monoclinic Ir2Ca2Ge2B (C2/m, no. 12) | DFT-r2SCAN | E_form: -0.78 eV atom⁻¹